First-principles data

Calculations on Hg₂Na₃ (#136) with r²SCAN yield a CIELAB lightness L* of 88, a colour parameter a* of -6, a yellowness (b*) of 26 and a C*ab of 27. Calculations on GaSbTi₆ (#200) with r²SCAN (remark: doubtful) yield an EPC constant λ of 0.979 and an electronic MFP λe (T = 300 K) of 1.023 nm. With GGA-PBEsol, we obtain for chalcopyrite N₂SiZn (+2% equibiaxial strain in (110), other strain components zero) a lowest q = 0 optical phonon frequency ν_opt (minus sign if imaginary) of 170.8 cm⁻¹, a mean electronic dielectric constant ε∞ of 5.362 and a static refractive index n(0) averaged over directions of 2.316. In the lab, N2SiZn (Pna21) shows a refractive index of 2.179 (film, at 676.4 nm, in the basal plane, TE min guided mode, assumed to be n_x). Calculations on Al₅Cu₄Ni (#123) with LDA yield a density of states within about 0.2 eV of the Fermi energy of 0.224 states/eV per atom. Calculations on PSn₂Te (#166) with r²SCAN+rVV10 yield a worst-axis ρ0λ of 14.5 ×10⁻¹⁶ Ω m². Calculations on AuCu₁₅Rh₄ (#123) with r²SCAN yield a Rh 4d electron count per atom (filled states) of 8.6, a band center ε_4d − EF of occupied Rh states of -2.18 eV, a Cu 3d electron count per atom (filled states) of 9.8, a band center ε_3d − EF of occupied Cu states of -2.62 eV, an Au 5d electron count per atom (filled states) of 9.7 and a band center ε_5d − EF of occupied Au states of -5.15 eV. With MACE-MPA-0 (machine-learned potential), we obtain for Au₂BLaZn₂ (#123) a ΔHf of -0.20 eV/atom. Calculations on a Zr_In center in zinc-blende InP (#216) (at the chemical potential limit most favorable to the defect) with r²SCAN+rVV10 with HSE06 band edges (remark: further charges may be stable) yield an energy of defect formation with the Fermi level at the gap centre of 1.77 eV. Calculations on Zr5Co (P4/mmm) with GGA-PBEsol yield a lowest q = 0 optical phonon frequency ν_opt (minus sign if imaginary) of 59.49 cm⁻¹. Calculations on Cr in contact with ZnSe (001) with r²SCAN yield an interface energy E_int of 1.85 J/m2. With r²SCAN, we obtain for HfSc₇ (#71) a net magnetization of 0.00 μB/atom. With r²SCAN+rVV10, we obtain for cubic ZnSe (110) on top of tetragonal BaTiO₃ (110) a work of separation W_sep of 1.06 J/m2, a shortest nearest-neighbor distance across the interface of 2.00 angstrom and an interface dipole potential of 1.89 eV. With r²SCAN+rVV10 with HSE06 band edges, we obtain for the tetragonal CuGaS₂ (110)/tetragonal CuAlS₂ (110) interface a valence band discontinuity ΔEv (positive if higher in CuGaS₂) of 0.313 eV and a conduction band discontinuity ΔEc (positive if higher in CuGaS₂) of -0.639 eV. With r²SCAN+U, we obtain for CdCr₂NdO₈ (#119) a volume per atom of 13.9 Å3/atom. With r²SCAN+U, we obtain for NiGaO3 (P-1) a B/G ratio of 2.17, a longitudinal wave velocity of 7.39 km/s, a transverse wave speed cT of 3.95 km/s, an average acoustic velocity of 4.41 km/s, a T_Debye of 621 K and a minimum phonon thermal conductivity of 1.9 W/mK. Calculations on the (As_N + V_Ga) complex in wurtzite GaN (#186) with r²SCAN (remark: As_N–v_Ga(0) can rearrange into a lower defect; As_N–v_Ga can rearrange into a lower defect) yield a transition level ε(0/-1) measured from the VBM of 1.48 eV. With r²SCAN, we obtain for CuIn₂Pt₉ (#123) an average Bader volume per Pt atom of 16.9 Å³, an average Bader volume per Cu atom of 10.1 Å³ and an average Bader volume per In atom of 12.6 Å³. With r²SCAN, we obtain for RhVO4 (I41md) a net magnetization of 0.00 μB/atom. Calculations on pyroxmangite (MnO₃Si) (#2) with r²SCAN+U (remark: the magnetic order is undecided) yield a largest local moment of 4.26 Bohr magnetons, a saturation magnetisation μ_0M_s of 0.00 T and an energy gain of the FM state over the most stable alternative spin configuration of -7 meV per magnetic atom. With r²SCAN, we obtain for the (010) surface of MnN₂Si (#33) (top layer N, then MnSi) a specific surface energy of 2.10 J/m2. With r²SCAN, we obtain for GaPd₄Sn (#62) a ΔHf of -0.57 eV/atom. With HSE06+SOC, we obtain for conduction-band electrons in Ag₃SbSe₄ (#121) a Seebeck coefficient S at T = 300 K and doping concentration 1e+18 cm⁻³ of -182 uV/K, a Seebeck coefficient S at T = 300 K and doping concentration 1e+19 cm⁻³ of -63 uV/K and a Seebeck coefficient S at T = 300 K and doping concentration 1e+20 cm⁻³ of -40 uV/K. With r²SCAN+rVV10, we obtain for As₂Ba₆Cl₃Rh (#12) a ⟨q_Bader⟩(Ba) of 1.31 e, a ⟨q_Bader⟩(Rh) of -1.58 e, a ⟨q_Bader⟩(As) of -1.83 e and a ⟨q_Bader⟩(Cl) of -0.88 e. Calculations on FeNb₁₄Pt (#123) with r²SCAN yield a volume scaling exponent of the magnetic moment of 2.66 and a bulk modulus under hydrostatic loading of 180 GPa. Calculations on CrO₆Sn₂ (#136) (-2.4% [110] uniaxial strain) with MACE-MPA-0 (machine-learned potential) yield an E_strain of 5.800 meV/atom and a σ (uniaxial, tension positive) of -7.066 GPa. With AMSET without the carriers' screening of phonons (r²SCAN's bands fitted to HSE06's, with spin-orbit coupling), we obtain for SbPO4 (P21/m) a μp at 600 K from AMSET of 3 cm²/(V s), a peak thermoelectric power factor (PF) for holes calculated with AMSET at 600 K of 2.9 μW/(cm K²), a thermoelectric power from AMSET for 10¹⁹ holes/cm³ at 600 K of 421 uV/K, a ZT_max (p-type, T = 600 K, κph assumed) of 0.15, a hole mobility μh at 600 K along the second-highest-mobility axis (AMSET) of 4 cm²/(V s) and an intrinsic hole–polar-phonon scattering rate at 600 K of 526.6 per ps. Calculations on C₁₀H₂₂Br₂N₂ (#15) with r²SCAN+rVV10 yield a calculated Eg of 5.37 eV. Calculations on AsAuO₆Te (#163) with r²SCAN+SOC (remark: The undoped crystal's own electrons and holes change the coefficient by 10 μV/K or more up to 10²¹ per cm³ at 300 K, up to 10²¹ at 600 K and up to 10²¹ at 900 K, and the second set's often at heavier doping and lower temperature too. Those values, of which some even have their sign reversed, hang on the overlap, and on giving electrons and holes the same relaxation time. r2SCAN can close a real gap) yield a Sa (undoped, 300 K) of 5 uV/K, a Sa (undoped, 600 K) of -5 uV/K, a Sa (undoped, 900 K) of -17 uV/K, a thermopower S (undoped, c direction, 300 K) of 45 uV/K, a thermopower S (undoped, c direction, 600 K) of 38 uV/K and a thermopower S (undoped, c direction, 900 K) of 21 uV/K. With r²SCAN, we obtain for Y6GeSe2S3 (C2/m) an elastic stiffness C11 of 151 GPa, an elastic stiffness C12 of 44.6 GPa, an elastic stiffness C13 of 61.2 GPa, an elastic stiffness C22 of 150 GPa, an elastic stiffness C23 of 62.0 GPa and an elastic stiffness C33 of 138 GPa. Calculations on interstitial Na in antifluorite Na2Se (Fm-3m) (in the growth that favours it most) with r²SCAN+rVV10 with HSE06 band edges yield an E_f(q = +1, EF = E_VBM) of -2.22 eV and an E_f(q = 0, EF = E_VBM) of 0.73 eV. Calculations on CoGa₃ (#136) with r²SCAN yield a net magnetization of 0.00 μB/atom. With r²SCAN, we obtain for SSc₂Zn (#63) a worst-axis ρ0λ of 23.8 ×10⁻¹⁶ Ω m².